Compound; Symmetry; Case; Method; Result; measured
rock-salt ScSe; Fm-3m; -; PBEsol; "density of electronic states g(E) within roughly 0.2 eV on either side of the Fermi level 0.589 states/eV per atom; Fermi velocity averaged over the Fermi surface 6.707 10⁵ m/s; ħω_p (directional average) 6.108 eV; direction-averaged ρλ 9.407 10⁻¹⁶ Ω m²"; -
PdIn; Pm-3m; -; r²SCAN; "density of electronic states g(E) within roughly 0.2 eV on either side of the Fermi level 0.314 states/eV per atom; Fermi velocity averaged over the Fermi surface 11.54 10⁵ m/s; ħω_p (directional average) 8.027 eV; direction-averaged ρλ 8.976 10⁻¹⁶ Ω m²"; -
trigonal calcium tin antimonide CaSn2Sb2; No. 164; -; r²SCAN; "density of electronic states g(E) within roughly 0.2 eV on either side of the Fermi level 0.544 states/eV per atom; ħω_p (directional average) 3.294 eV; bare in-plane plasma frequency ω_p,ab 3.754 eV; bare c-axis plasma frequency ω_p,c 2.088 eV; direction-averaged ρλ 23.21 10⁻¹⁶ Ω m²; ab-plane ρ × λ 18.13 10⁻¹⁶ Ω m²"; -
δ-TiH2; Fm-3m; at 3 GPa; r²SCAN; "density of electronic states g(E) within roughly 0.2 eV on either side of the Fermi level 0.544 states/eV per atom; Fermi velocity averaged over the Fermi surface 1.994 10⁵ m/s"; -
MgSnSb2; R3m; (11-20) surface, 6.9 Å film; PBEsol; density of electronic states g(E) within roughly 0.2 eV on either side of the Fermi level 0.608 states/eV per atom; -
CsCl-type MgPd; Pm-3m; +1% biaxial strain in the (001) plane; r²SCAN; "density of electronic states g(E) within roughly 0.2 eV on either side of the Fermi level 0.352 states/eV per atom; ħω_p (directional average) 7.555 eV; bare in-plane plasma frequency ω_p,ab 8.174 eV; bare c-axis plasma frequency ω_p,c 6.135 eV; direction-averaged ρλ 9.047 10⁻¹⁶ Ω m²; ab-plane ρ × λ 7.991 10⁻¹⁶ Ω m²"; -
trigonal CHfNTi; No. 156; -; PBE; "density of electronic states g(E) within roughly 0.2 eV on either side of the Fermi level 0.398 states/eV per atom; Fermi velocity averaged over the Fermi surface 4.007 10⁵ m/s; ħω_p (directional average) 4.199 eV; bare in-plane plasma frequency ω_p,ab 3.539 eV; bare c-axis plasma frequency ω_p,c 5.276 eV; direction-averaged ρλ 12.88 10⁻¹⁶ Ω m²"; -
rhombohedral hafnium zirconium carbide HfZrC; No. 160; at the lattice parameters of HfTiC; r²SCAN; "density of electronic states g(E) within roughly 0.2 eV on either side of the Fermi level 0.381 states/eV per atom; Fermi velocity averaged over the Fermi surface 4.883 10⁵ m/s"; -
Heusler AlPd2Sc; -; -; LDA; "density of electronic states g(E) within roughly 0.2 eV on either side of the Fermi level 0.467 states/eV per atom; Fermi velocity averaged over the Fermi surface 6.356 10⁵ m/s"; -
hexagonal rhenium phosphide ReP2; No. 194; -; PBE; density of electronic states g(E) within roughly 0.2 eV on either side of the Fermi level 0.452 states/eV per atom; -
trigonal zirconium hafnium carbide Zr2HfC3; No. 164; at the lattice parameters of Zr2TiC3; PBEsol+SOC; density of electronic states g(E) within roughly 0.2 eV on either side of the Fermi level 0.133 states/eV per atom; -
hexagonal niobium carbide NbC2; No. 191; -; PBE; "density of electronic states g(E) within roughly 0.2 eV on either side of the Fermi level 0.457 states/eV per atom; Fermi velocity averaged over the Fermi surface 8.146 10⁵ m/s"; -
hexagonal zirconium tungsten aluminum carbide ZrWAlC; No. 187; -; PBEsol; "density of electronic states g(E) within roughly 0.2 eV on either side of the Fermi level 0.549 states/eV per atom; G_VRH 108.6 GPa; Young's modulus (Voigt–Reuss–Hill average) 269.5 GPa; second-order elastic constant C11 309.6 GPa; second-order elastic constant C12 94.32 GPa; second-order elastic constant C13 117.1 GPa"; -
hcp Zn; -; under 20 GPa pressure; WC; "density of electronic states g(E) within roughly 0.2 eV on either side of the Fermi level 0.187 states/eV per atom; Fermi velocity averaged over the Fermi surface 11.48 10⁵ m/s; ħω_p (directional average) 8.080 eV; bare in-plane plasma frequency ω_p,ab 7.210 eV; bare c-axis plasma frequency ω_p,c 9.587 eV; direction-averaged ρλ 10.56 10⁻¹⁶ Ω m²"; Zn (P63/mmc) at ambient pressure: plasma energy 10 eV, plasma energy 10.01 eV
hexagonal lutetium cadmium germanide LuCdGe; No. 186; -; PBE; density of electronic states g(E) within roughly 0.2 eV on either side of the Fermi level 0.341 states/eV per atom; -
L12 AlZr3; -; under 8 GPa pressure; PBE+SOC; "density of electronic states g(E) within roughly 0.2 eV on either side of the Fermi level 0.668 states/eV per atom; Fermi velocity averaged over the Fermi surface 3.730 10⁵ m/s"; -
hexagonal titanium aluminum boride Ti2AlB; No. 194; at the lattice parameters of Ti2AlC; PBEsol; density of electronic states g(E) within roughly 0.2 eV on either side of the Fermi level 0.764 states/eV per atom; -
(0001)-oriented trigonal Mn-Fe-Ni compound MnFe2Ni9 surface; No. 164; film thickness 6.1 Å; PBEsol; "density of electronic states g(E) within roughly 0.2 eV on either side of the Fermi level 1.021 states/eV per atom; maximum spin magnetic moment on a single atom 2.956 Bohr magnetons"; -
cubic Mg-Pd-Bi compound MgPdBi; No. 216; -; PBEsol; "density of electronic states g(E) within roughly 0.2 eV on either side of the Fermi level 0.379 states/eV per atom; Fermi velocity averaged over the Fermi surface 8.535 10⁵ m/s; G_VRH 27.86 GPa; Young's modulus (Voigt–Reuss–Hill average) 74.89 GPa; second-order elastic constant C11 115.9 GPa; second-order elastic constant C12 62.28 GPa"; -
SrRh2P2; I4/mmm; -; PBEsol; "density of electronic states g(E) within roughly 0.2 eV on either side of the Fermi level 0.584 states/eV per atom; G_VRH 43.45 GPa; Young's modulus (Voigt–Reuss–Hill average) 113.2 GPa; second-order elastic constant C11 200.1 GPa; second-order elastic constant C12 83.84 GPa; second-order elastic constant C13 65.68 GPa"; -
rock-salt NbC; Fm-3m; at 7.5 GPa; PBEsol; "density of electronic states g(E) within roughly 0.2 eV on either side of the Fermi level 0.352 states/eV per atom; Fermi velocity averaged over the Fermi surface 8.356 10⁵ m/s; G_VRH 225.8 GPa; Young's modulus (Voigt–Reuss–Hill average) 558.4 GPa; second-order elastic constant C11 789.7 GPa; second-order elastic constant C12 134.8 GPa"; "NbC (B1, Fm-3m) at ambient pressure: shear modulus 188 GPa (300 K); NbC (Fm-3m) at ambient pressure: Young's modulus 580 GPa; NbC (rock salt, Fm-3m) at ambient pressure: C11 620 GPa (single crystal), C12 200 GPa (single crystal)"
cubic B3N4Sb; No. 215; -; PBEsol; density of electronic states g(E) within roughly 0.2 eV on either side of the Fermi level 0.357 states/eV per atom; -
hexagonal Ba-Al-Ga compound BaAlGa; No. 187; -; PBEsol; "density of electronic states g(E) within roughly 0.2 eV on either side of the Fermi level 0.706 states/eV per atom; Fermi velocity averaged over the Fermi surface 2.875 10⁵ m/s; G_VRH 25.72 GPa; Young's modulus (Voigt–Reuss–Hill average) 63.49 GPa; second-order elastic constant C11 82.87 GPa; second-order elastic constant C12 32.63 GPa"; -
tetragonal Ta-Ru-Ni-Al compound TaRuNiAl; No. 99; -; LDA; "density of electronic states g(E) within roughly 0.2 eV on either side of the Fermi level 0.822 states/eV per atom; Fermi velocity averaged over the Fermi surface 3.486 10⁵ m/s"; -